Cu2Ag2TiTe4 (space group C2) by optB88-vdW -> unit-cell volume (Z = 2) 481.8 Å³